Computed values

When Ag1 O5 Te1 V1 (P2_1/c, no. 14) is calculated with DFT (r2SCAN), the C44 is 16.0 GPa, the C55 is 27.5 GPa, the C66 is 20.2 GPa, the C15 is 7.4 GPa, the C25 is 3.7 GPa and the C35 is 11.8 GPa. We ran r²SCAN+D4 on Ca3 Li1 O6 Os1 (R-3c, no. 167) (remark: in its own antiferromagnetic order) and found that its net spin moment is 0.00 μB per atom.